When Ca2Y3Pt2 (C2/m) is calculated with r²SCAN, the elastic constant (C46) is 0.2 GPa.

When Hf6RhAs2 (P-62m) is calculated with r²SCAN (remark: metallic, and in good metals electrons carry most of the heat), the bulk over shear modulus is 1.78, the longitudinal sound speed is 4.48 km/s, the transverse sound speed is 2.54 km/s, the mean sound speed is 2.82 km/s, the Debye temperature is 313 K and the minimum lattice thermal conductivity is 0.74 W/(m K).

When C3H6CdO6 (C2/c) is calculated with r2SCAN+rVV10 shifted to the HSE06 gap, the refractive index at long wavelengths is 1.60, the electronic permittivity is 2.55, the refractive index at 589 nm is 1.61, the birefringence at long wavelengths is 0.146, the birefringence at 589 nm is 0.155 and the Abbe number is 56.

When Ba3SeS2 (Immm) is calculated with r2SCAN+rVV10 and r2SCAN, the strongest infrared line is 157 cm-1, the strongest infrared line's intensity is 489 km/mol, the total infrared intensity is 1870 km/mol and the highest polar longitudinal frequency is 242 cm-1.

When K2AuAs (Cmcm) is calculated with HSE06, the calculated band gap is 1.54 eV.

When Sr3Pt4Ga7 (C2/m) is calculated with r²SCAN, the mean Bader charge (Sr) is 1.37 e, the mean Bader charge (Pt) is -1.38 e and the mean Bader charge (Ga) is 0.20 e.

We ran HSE06 on Mg8MoCd7AlSn15As32 (P-4) and found that its calculated band gap is 0.76 eV.

We ran r²SCAN on Cs3LaSb2O6 (P-3m1) and found that its energy above hull is 0.0 meV/atom, its cohesive energy is 4.47 eV/atom, its density is 5.16 g/cm³ and its formation energy with spin-orbit coupling is -2.126 eV/atom.

We ran HSE06+BSE on lanthanum orthoarsenate (LaAsO4) (I41/amd) ((001) plane strained biaxially by -3%, remaining dimensions unchanged) (remark: doubtful) and found that its binding energy of the lowest direct exciton is 0.839 eV and its refractive index at 589 nm with excitons is 1.913.

When electrons in PbZrO4 (I41/a) is calculated with r2SCAN + spin-orbit coupling, the Seebeck coefficient at 600 K (doping 1e+18 per cm³) is -479 μV/K, the Seebeck coefficient at 600 K (doping 1e+19 per cm³) is -284 μV/K and the Seebeck coefficient at 600 K (doping 1e+20 per cm³) is -117 μV/K.

When ScPtSi (Pnma) is calculated with r²SCAN, the bulk modulus is 161 GPa.

We ran PBEsol on the HfTe(21-30) surface (P-6m2) and found that its surface energy is 1.34 J/m².

We ran HSE06+D3(BJ) on Ag2TeF6 (R-3) and found that its electron effective mass is 1.68 electron masses.

We ran r²SCAN on GdSi2 (P6/mmm) and found that its plasma frequency is 4.80 eV, its rms Fermi velocity is 7.24 ×10⁵ m/s, its resistivity times mean free path is 16.5 ×10⁻¹⁶ Ω m², its lowest plasma frequency is 3.40 eV, its highest plasma frequency is 5.36 eV and its resistivity times mean free path along best axis is 13.5 ×10⁻¹⁶ Ω m².

We ran r²SCAN on Ge2PoO6 (P-31m) and found that its volume is 11.3 Å³ per atom.

When electrons in Ba2(C3O3N3)(OCN) (P-1) is calculated with r2SCAN + spin-orbit coupling, the Seebeck coefficient at 300 K (doping 1e+18 per cm³) is -618 μV/K, the Seebeck coefficient at 300 K (doping 1e+19 per cm³) is -420 μV/K, the Seebeck coefficient at 300 K (doping 1e+20 per cm³) is -227 μV/K and the Seebeck coefficient at 300 K (doping 1e+21 per cm³) is -58 μV/K.

We ran r²SCAN on the SrSnSiS4(001) surface (P21/m) (Sn-terminated, with S beneath) and found that its outer atoms move out from slab middle (Sn) is -0.48 Å.

We ran r2SCAN+rVV10 with HSE06 band edges on a hexagonal V2AlC (0001)/hexagonal WS2 (0001) stack (remark: this method failed a lab check: a barrier's change between two metals on one substrate) and found that its electron barrier is 0.64 eV and its hole barrier is 0.87 eV.

We ran r2SCAN+rVV10 with HSE06 band edges on cubic InP (100) on tetragonal InGaAs2 (001) [zincblende (100)], coincidence cell 4 (remark: not checked against measurements) and found that its valence offset (film less substrate) is -0.50 eV and its conduction offset (film less substrate) is 0.32 eV.

When V7Ru (Im-3m) is calculated with r²SCAN, the absorption of a small sphere in water (400 to 700 nm) is 9.6 μm²/μm³ and the absorption of a small sphere in water (700 to 1350 nm) is 4.5 μm²/μm³.

When a tetragonal TaO2 (100)/orthorhombic MoO3 (100) stack is calculated with r2SCAN+rVV10, the shortest distance across is 1.86 Å and the interface dipole is -1.29 eV.

When fluorobenzoic acid (C7H5FO2) (P21/c) is calculated with r2SCAN+rVV10 shifted to the HSE06 gap, the refractive index at 589 nm (along a) is 1.57, the refractive index at 589 nm (along b) is 1.86 and the refractive index at 589 nm (along c) is 1.92.

We ran PBEsol on TaWAs2 (Imm2) (remark: without LO-TO splitting) and found that its highest zone-center phonon is 277 cm⁻¹.

We ran r²SCAN on CoPt5 (P4/mmm) and found that its magnetisation is 0.50 T and its spin polarisation at Fermi level is -33 %.

When η-Zr4Ru2N is calculated with r²SCAN, the shear modulus is 84.0 GPa, the Young's modulus is 219 GPa, the Poisson ratio is 0.30, the density is 8.17 g/cm³, the hydrostatic bulk modulus is 186 GPa and the universal anisotropy index is 0.00.

We ran r2SCAN+rVV10 shifted to the HSE06 gap on Ca2I3Br (P-3m1) and found that its refractive index at long wavelengths is 1.89, its electronic permittivity is 3.56, its refractive index at 589 nm is 1.93, its birefringence at long wavelengths is 0.018, its birefringence at 589 nm is 0.020 and its Abbe number is 26.

When neutral interstitial aluminum in Zr3AlS (Cmcm) (30-site supercell, all Δμ = 0 relative to the elemental phases) is calculated with r2SCAN+SOC, the formation energy is 2.23 eV.

When interstitial C in YZrO3 (C2) is calculated with the study of a defect (r2SCAN, against HSE06's band edges), the defect's formation energy in mid-gap, under the growth that favours it is 1.93 eV and the interstitial's formation energy in mid-gap, from its element is -0.14 eV.

When Pb5Se7 (C2/m) is calculated with LDA, the density of states within about 0.4 eV of the Fermi level is 0.488 states/eV per atom.

When Ba3ZnGa (Cmcm) is calculated with r2SCAN+rVV10, the states at the Fermi level per eV per atom of its element (Ba 5d) is 0.59, the states at the Fermi level per eV per atom of its element (Zn 3d) is 0.006, the states at the Fermi level per eV per atom of its element (Ga 4s) is 0.020 and the states at the Fermi level per eV per atom of its element (Ga 4p) is 0.70.

When Mg2RhIn (P63/mmc) is calculated with r²SCAN, the absorption of a small sphere in water (400 to 700 nm) is 25 μm²/μm³ and the absorption of a small sphere in water (700 to 1350 nm) is 7.1 μm²/μm³.

We ran r²SCAN on As2Te2O9 (Cc) and found that its hole mass (along b) is 3.2 m_e, its hole mass (at 4° from a) is 3.4 m_e and its hole mass (at 4° from the normal to the ab plane) is 5.0 m_e.